cobalt fluoride hydroxide in #160 was studied in r2SCAN+U+rVV10, where its F 2p electron count per atom (filled states) equals 5.7 and its barycentre of the filled part of the F 2p band referenced to the valence band edge E_v equals -4.42 eV.

Negative charge carriers (e⁻) in InSe3 in #1 was studied in HSE06 + spin-orbit coupling, where its Seebeck coefficient (1e+18 cm⁻³ doping, 300 K) equals -457 μV K⁻¹, its Seebeck coefficient (1e+19 cm⁻³ doping, 300 K) equals -262 μV K⁻¹, its Seebeck coefficient (1e+20 cm⁻³ doping, 300 K) equals -98 μV K⁻¹ and its Seebeck coefficient (1e+21 cm⁻³ doping, 300 K) equals -24 μV K⁻¹.

Within HSE06, C30H12F6N2O2S4 in #2 is found to have a calculated band gap of 1.74 eV.

Within PBEsol, BiAs3Se6 in #11 (-1.5% (001) biaxial strain) (remark: doubtful: it relaxed to a cell whose proportions differ from the given one's by over 8%) is found to have a directionally averaged hole effective mass (harmonic mean) of 0.479 m_e, a strain energy E_s of 2.834 meV atom⁻¹ and a mean biaxial stress (tension positive) of -1.179 GPa.

Cm in Fm-3m was studied in r2SCAN, where its formation enthalpy equals 0.00 eV/atom.

Within HSE06, titanium metaphosphate in #9 is found to have a calculated min. direct gap of 3.11 eV.

Within r2SCAN+rVV10, Sb4Te3 in R-3m is found to have a R(450 nm) of 76 %, a R(550 nm) of 72 %, a R(633 nm) of 71 % and a R(650 nm) of 70 %.

KTlGeO4 in #11 was studied in r2SCAN, where its m_h* (∥ b) equals 1.0 m_e and its hole eff. mass (3° from a) equals 13 m_e.

Nb5V5Pd2 in #51 (m/n superlattice, m = 2, n = 2) was studied in PET-OMAD-S (machine-learned potential), where its formation enthalpy equals -0.05 eV/atom.

LaWBO6 in #4 was studied in r2SCAN, where its zz component of the La electric-field-gradient tensor in its principal axis system equals 9.08 ×10²¹ V/m², its La quadrupolar asymmetry parameter η_Q equals 0.51, its magnitude of the La quadrupole coupling constant equals 45.3 MHz, its highest pure quadrupole resonance frequency of lanthanum equals 9.43 MHz, its zz component of the W electric-field-gradient tensor in its principal axis system equals 22.6 ×10²¹ V/m² and its W quadrupolar asymmetry parameter η_Q equals 0.17.

Within r2SCAN, NaMgBeF5 in C2/c is found to have a minimum beryllium–fluorine bond distance d_min of 1.56 angstrom, a minimum magnesium–fluorine bond distance d_min of 1.90 angstrom and a minimum sodium–fluorine bond distance d_min of 2.17 angstrom.

Ba2GaAsN in #11 was studied in r2SCAN+rVV10, where its zz component of the Ga electric-field-gradient tensor in its principal axis system equals -9.72 ×10²¹ V/m², its Ga quadrupolar asymmetry parameter η_Q equals 0.29, its magnitude of the Ga quadrupole coupling constant equals 40.2 MHz, its highest pure quadrupole resonance frequency of gallium equals 20.4 MHz, its zz component of the As electric-field-gradient tensor in its principal axis system equals -11.5 ×10²¹ V/m² and its As quadrupolar asymmetry parameter η_Q equals 0.93.

Within r2SCAN+rVV10, NbO2(100) with a Cu(110) overlayer is found to have a closest atomic contact across the interface of 1.91 angstrom and a potential step due to the interface dipole of 0.58 eV.

Within r2SCAN+rVV10, 1L-HfS2 contacted by HfTe2 is found to have a work per unit area to rigidly separate the interface of 0.232 J/m2, an equilibrium interlayer distance d_eq of 3.486 angstrom, a work function Φ of the contact of 4.885 eV and a vacuum level change (sheet-covered minus bare surface) of 0.271 eV.

BiGa2RuO8 in #65 was studied in r2SCAN, where its slope of E_g versus pressure equals 0.5 meV/GPa, its calculated band gap volume deformation potential equals -0.10 eV, its calculated direct-gap volume deformation potential a_V equals -0.56 eV, its logarithmic volume derivative of the magnetic moment equals 1.14 and its bulk modulus equals 200 GPa.

Within r2SCAN, YCo2B6 in #71 is found to have a K_0 of 241 GPa.